Simulation summary

[HSEsol] orthorhombic TiTlCsO3 (Cmcm): unit cell volume = 469.9 Å³, number of formula units Z = 4
[r²SCAN] monoclinic PtCu2K2S4 (C2/m): unit cell volume = 359.1 Å³, number of formula units Z = 2
[vdW-DF-cx] Nb3Se2 (I4/mmm): unit cell volume = 190.6 Å³, number of formula units Z = 2
[r2SCAN+D4] tetragonal SbCl3F2 (I-4): unit cell volume = 1174 Å³, number of formula units Z = 8